Computed values

crystal, space group, functional, result
GaAl2P2Sb, Cm, HSE06 hybrid DFT, unit cell volume 276.7 Å³; number of formula units Z 2
KBO2, R-3c, r2SCAN meta-GGA, "unit-cell volume (hexagonal axes, Z = 18) 1020 Å³"
In2SiS, P-4m2, r2SCAN meta-GGA, cell volume 108.7 Å³; number of formula units Z 1
Tl2TiF6, P-3m1, PET-OMat-S (machine-learned potential), unit-cell volume 156.4 Å³; number of atoms in the cell 9